First-principles data

r2SCAN+SOC gives p-type transport in AgCO2 (#14) a thermoelectric power (TEP) at room temperature with doping of 1e+18 per cubic centimetre of 784 μV/K, a thermoelectric power (TEP) at room temperature with doping of 1e+19 per cubic centimetre of 585 μV/K, a thermoelectric power (TEP) at room temperature with doping of 1e+20 per cubic centimetre of 387 μV/K and a thermoelectric power (TEP) at room temperature with doping of 1e+21 per cubic centimetre of 191 μV/K. r2SCAN+SOC gives holes in Ca6Te5Se (C2/m) a thermoelectric power (TEP) at room temperature with doping of 1e+18 per cubic centimetre of 455 μV/K, a thermoelectric power (TEP) at room temperature with doping of 1e+19 per cubic centimetre of 261 μV/K, a thermoelectric power (TEP) at room temperature with doping of 1e+20 per cubic centimetre of 98 μV/K and a thermoelectric power (TEP) at room temperature with doping of 1e+21 per cubic centimetre of 26 μV/K. HSE06+SOC gives p-type transport in CaBaAs2 (#187) a thermoelectric power (TEP) at room temperature with doping of 1e+18 per cubic centimetre of 433 μV/K, a thermoelectric power (TEP) at room temperature with doping of 1e+19 per cubic centimetre of 240 μV/K, a thermoelectric power (TEP) at room temperature with doping of 1e+20 per cubic centimetre of 89 μV/K and a thermoelectric power (TEP) at room temperature with doping of 1e+21 per cubic centimetre of 33 μV/K. r2SCAN+SOC gives electrons in BaBeSiO4 (Cm) a thermoelectric power (TEP) at room temperature with doping of 1e+18 per cubic centimetre of -408 μV/K, a thermoelectric power (TEP) at room temperature with doping of 1e+19 per cubic centimetre of -216 μV/K and a thermoelectric power (TEP) at room temperature with doping of 1e+20 per cubic centimetre of -70 μV/K. HSE06+SOC predicts that p-type transport in MoWTe4 (#35) has a thermoelectric power (TEP) at room temperature with doping of 1e+18 per cubic centimetre of 496 μV/K, a thermoelectric power (TEP) at room temperature with doping of 1e+19 per cubic centimetre of 300 μV/K, a thermoelectric power (TEP) at room temperature with doping of 1e+20 per cubic centimetre of 122 μV/K and a thermoelectric power (TEP) at room temperature with doping of 1e+21 per cubic centimetre of 37 μV/K. r2SCAN+SOC predicts that electron carriers in Bi2O5S (#1) has a thermoelectric power (TEP) at room temperature with doping of 1e+18 per cubic centimetre of -469 μV/K, a thermoelectric power (TEP) at room temperature with doping of 1e+19 per cubic centimetre of -275 μV/K, a thermoelectric power (TEP) at room temperature with doping of 1e+20 per cubic centimetre of -112 μV/K and a thermoelectric power (TEP) at room temperature with doping of 1e+21 per cubic centimetre of -38 μV/K. r2SCAN+SOC gives electron carriers in PdGeO4 (#12) a thermoelectric power (TEP) at room temperature with doping of 1e+18 per cubic centimetre of -618 μV/K, a thermoelectric power (TEP) at room temperature with doping of 1e+19 per cubic centimetre of -420 μV/K, a thermoelectric power (TEP) at room temperature with doping of 1e+20 per cubic centimetre of -224 μV/K and a thermoelectric power (TEP) at room temperature with doping of 1e+21 per cubic centimetre of -74 μV/K. r2SCAN+SOC predicts that p-type transport in GaZn2AgS4 (#121) has a thermoelectric power (TEP) at room temperature with doping of 1e+18 per cubic centimetre of 626 μV/K, a thermoelectric power (TEP) at room temperature with doping of 1e+19 per cubic centimetre of 429 μV/K, a thermoelectric power (TEP) at room temperature with doping of 1e+20 per cubic centimetre of 245 μV/K and a thermoelectric power (TEP) at room temperature with doping of 1e+21 per cubic centimetre of 100 μV/K. HSE06+SOC predicts that holes in Mg(BF4)2 (C2/m) (remark: The holes are so heavy that they may hop rather than move in bands, which the calculation assumes) has a thermoelectric power (TEP) at room temperature with doping of 1e+18 per cubic centimetre of 794 μV/K, a thermoelectric power (TEP) at room temperature with doping of 1e+19 per cubic centimetre of 596 μV/K, a thermoelectric power (TEP) at room temperature with doping of 1e+20 per cubic centimetre of 398 μV/K and a thermoelectric power (TEP) at room temperature with doping of 1e+21 per cubic centimetre of 198 μV/K. HSE06+SOC predicts that holes in LiSrN (P42/mmc) has a thermoelectric power (TEP) at room temperature with doping of 1e+18 per cubic centimetre of 566 μV/K, a thermoelectric power (TEP) at room temperature with doping of 1e+19 per cubic centimetre of 369 μV/K, a thermoelectric power (TEP) at room temperature with doping of 1e+20 per cubic centimetre of 182 μV/K and a thermoelectric power (TEP) at room temperature with doping of 1e+21 per cubic centimetre of 49 μV/K. r2SCAN+SOC predicts that electron carriers in KAsF6 (#148) has a thermoelectric power (TEP) at room temperature with doping of 1e+18 per cubic centimetre of -480 μV/K, a thermoelectric power (TEP) at room temperature with doping of 1e+19 per cubic centimetre of -284 μV/K, a thermoelectric power (TEP) at room temperature with doping of 1e+20 per cubic centimetre of -114 μV/K and a thermoelectric power (TEP) at room temperature with doping of 1e+21 per cubic centimetre of -28 μV/K. HSE06+SOC gives p-type transport in MoZnN2 (#194) a thermoelectric power (TEP) at room temperature with doping of 1e+18 per cubic centimetre of 446 μV/K, a thermoelectric power (TEP) at room temperature with doping of 1e+19 per cubic centimetre of 250 μV/K, a thermoelectric power (TEP) at room temperature with doping of 1e+20 per cubic centimetre of 89 μV/K and a thermoelectric power (TEP) at room temperature with doping of 1e+21 per cubic centimetre of 22 μV/K. HSE06+SOC gives p-type transport in C2H6BiN9OS (#2) a thermoelectric power (TEP) at room temperature with doping of 1e+18 per cubic centimetre of 651 μV/K, a thermoelectric power (TEP) at room temperature with doping of 1e+19 per cubic centimetre of 453 μV/K, a thermoelectric power (TEP) at room temperature with doping of 1e+20 per cubic centimetre of 256 μV/K and a thermoelectric power (TEP) at room temperature with doping of 1e+21 per cubic centimetre of 76 μV/K. HSE06+SOC predicts that electron carriers in HP-Bi2O3 (#159) has a thermoelectric power (TEP) at room temperature with doping of 1e+18 per cubic centimetre of -363 μV/K, a thermoelectric power (TEP) at room temperature with doping of 1e+19 per cubic centimetre of -176 μV/K and a thermoelectric power (TEP) at room temperature with doping of 1e+20 per cubic centimetre of -50 μV/K. r2SCAN+SOC gives electron carriers in C14H18CdO12S2 (#2) a thermoelectric power (TEP) at room temperature with doping of 1e+18 per cubic centimetre of -641 μV/K, a thermoelectric power (TEP) at room temperature with doping of 1e+19 per cubic centimetre of -443 μV/K, a thermoelectric power (TEP) at room temperature with doping of 1e+20 per cubic centimetre of -247 μV/K and a thermoelectric power (TEP) at room temperature with doping of 1e+21 per cubic centimetre of -69 μV/K. HSE06+SOC gives electron carriers in GeAsS (#52) a thermoelectric power (TEP) at room temperature with doping of 1e+18 per cubic centimetre of -538 μV/K, a thermoelectric power (TEP) at room temperature with doping of 1e+19 per cubic centimetre of -343 μV/K, a thermoelectric power (TEP) at room temperature with doping of 1e+20 per cubic centimetre of -171 μV/K and a thermoelectric power (TEP) at room temperature with doping of 1e+21 per cubic centimetre of -58 μV/K. HSE06+SOC gives electron carriers in tetragonal CsN3 a thermoelectric power (TEP) at room temperature with doping of 1e+18 per cubic centimetre of -596 μV/K, a thermoelectric power (TEP) at room temperature with doping of 1e+19 per cubic centimetre of -399 μV/K, a thermoelectric power (TEP) at room temperature with doping of 1e+20 per cubic centimetre of -216 μV/K and a thermoelectric power (TEP) at room temperature with doping of 1e+21 per cubic centimetre of -73 μV/K. r2SCAN+SOC gives p-type transport in BiSrO3 (#167) (remark: The undoped crystal's own electrons and holes change the coefficient by 10 μV/K or more up to 10²¹ per cm³ at 300 K, up to 10²¹ at 600 K and up to 10²¹ at 900 K, and the second set's often at heavier doping and lower temperature too. Those values hang on the overlap, and on giving electrons and holes the same relaxation time. r2SCAN can close a real gap. HSE06 gives these bands no gap) a thermoelectric power (TEP) at room temperature with doping of 1e+18 per cubic centimetre of 5 μV/K, a thermoelectric power (TEP) at room temperature with doping of 1e+19 per cubic centimetre of 5 μV/K, a thermoelectric power (TEP) at room temperature with doping of 1e+20 per cubic centimetre of 5 μV/K and a thermoelectric power (TEP) at room temperature with doping of 1e+21 per cubic centimetre of 3 μV/K. r2SCAN+SOC predicts that electron carriers in Cu2AgSbSe4 (#121) (remark: The undoped crystal's own electrons and holes change the coefficient by 10 μV/K or more up to 10²⁰ per cm³ at 300 K, up to 10²⁰ at 600 K and up to 10²¹ at 900 K, and the second set's often at heavier doping and lower temperature too. Those values, of which some even have their sign reversed, hang on the overlap, and on giving electrons and holes the same relaxation time. r2SCAN can close a real gap) has a thermoelectric power (TEP) at room temperature with doping of 1e+18 per cubic centimetre of -8 μV/K, a thermoelectric power (TEP) at room temperature with doping of 1e+19 per cubic centimetre of -21 μV/K, a thermoelectric power (TEP) at room temperature with doping of 1e+20 per cubic centimetre of -73 μV/K and a thermoelectric power (TEP) at room temperature with doping of 1e+21 per cubic centimetre of -33 μV/K. r2SCAN+SOC predicts that holes in Sr2CaMoO6 (Pmmn) has a thermoelectric power (TEP) at room temperature with doping of 1e+18 per cubic centimetre of 648 μV/K, a thermoelectric power (TEP) at room temperature with doping of 1e+19 per cubic centimetre of 450 μV/K, a thermoelectric power (TEP) at room temperature with doping of 1e+20 per cubic centimetre of 259 μV/K and a thermoelectric power (TEP) at room temperature with doping of 1e+21 per cubic centimetre of 97 μV/K. r2SCAN+SOC predicts that electron carriers in CsCl-type GaIr (remark: The undoped crystal's own electrons and holes change the coefficient by 10 μV/K or more up to 10²¹ per cm³ at 300 K, up to 10²¹ at 600 K and up to 10²¹ at 900 K, and the second set's often at heavier doping and lower temperature too. Those values hang on the overlap, and on giving electrons and holes the same relaxation time) has a thermoelectric power (TEP) at room temperature with doping of 1e+18 per cubic centimetre of 0 μV/K, a thermoelectric power (TEP) at room temperature with doping of 1e+19 per cubic centimetre of 0 μV/K, a thermoelectric power (TEP) at room temperature with doping of 1e+20 per cubic centimetre of 0 μV/K and a thermoelectric power (TEP) at room temperature with doping of 1e+21 per cubic centimetre of -2 μV/K. HSE06+SOC predicts that electron carriers in ZrCu2Ba2S5 (#12) has a thermoelectric power (TEP) at room temperature with doping of 1e+18 per cubic centimetre of -469 μV/K, a thermoelectric power (TEP) at room temperature with doping of 1e+19 per cubic centimetre of -275 μV/K, a thermoelectric power (TEP) at room temperature with doping of 1e+20 per cubic centimetre of -116 μV/K and a thermoelectric power (TEP) at room temperature with doping of 1e+21 per cubic centimetre of -30 μV/K. HSE06+SOC gives p-type transport in In2Zn3F8 (#12) a thermoelectric power (TEP) at room temperature with doping of 1e+18 per cubic centimetre of 593 μV/K, a thermoelectric power (TEP) at room temperature with doping of 1e+19 per cubic centimetre of 395 μV/K, a thermoelectric power (TEP) at room temperature with doping of 1e+20 per cubic centimetre of 201 μV/K and a thermoelectric power (TEP) at room temperature with doping of 1e+21 per cubic centimetre of 54 μV/K. r2SCAN+SOC gives electron carriers in Cs4Sb2O5 (#8) a thermoelectric power (TEP) at room temperature with doping of 1e+18 per cubic centimetre of -588 μV/K, a thermoelectric power (TEP) at room temperature with doping of 1e+19 per cubic centimetre of -392 μV/K, a thermoelectric power (TEP) at room temperature with doping of 1e+20 per cubic centimetre of -213 μV/K and a thermoelectric power (TEP) at room temperature with doping of 1e+21 per cubic centimetre of -89 μV/K. r2SCAN+SOC predicts that electron carriers in barite-type BeBaF4 has a thermoelectric power (TEP) at room temperature with doping of 1e+18 per cubic centimetre of -415 μV/K, a thermoelectric power (TEP) at room temperature with doping of 1e+19 per cubic centimetre of -223 μV/K and a thermoelectric power (TEP) at room temperature with doping of 1e+20 per cubic centimetre of -74 μV/K. r2SCAN+SOC gives electrons in Hg4Te2SeS (I-42m) (remark: The undoped crystal's own electrons and holes change the coefficient by 10 μV/K or more up to 10¹⁸ per cm³ at 300 K, up to 10¹⁹ at 600 K and up to 10¹⁹ at 900 K, and the second set's often at heavier doping and lower temperature too. Those values hang on the gap, and on giving electrons and holes the same relaxation time. r2SCAN usually makes a gap too narrow. HSE06 gives these bands no gap) a thermoelectric power (TEP) at room temperature with doping of 1e+18 per cubic centimetre of -69 μV/K, a thermoelectric power (TEP) at room temperature with doping of 1e+19 per cubic centimetre of -94 μV/K and a thermoelectric power (TEP) at room temperature with doping of 1e+20 per cubic centimetre of -27 μV/K. r2SCAN+SOC gives p-type transport in Zr2La2O7 pyrochlore a thermoelectric power (TEP) at room temperature with doping of 1e+18 per cubic centimetre of 706 μV/K, a thermoelectric power (TEP) at room temperature with doping of 1e+19 per cubic centimetre of 509 μV/K, a thermoelectric power (TEP) at room temperature with doping of 1e+20 per cubic centimetre of 318 μV/K and a thermoelectric power (TEP) at room temperature with doping of 1e+21 per cubic centimetre of 148 μV/K. r2SCAN+SOC gives electron carriers in Bi2SrO6 (#162) a thermoelectric power (TEP) at room temperature with doping of 1e+18 per cubic centimetre of -384 μV/K, a thermoelectric power (TEP) at room temperature with doping of 1e+19 per cubic centimetre of -195 μV/K and a thermoelectric power (TEP) at room temperature with doping of 1e+20 per cubic centimetre of -61 μV/K.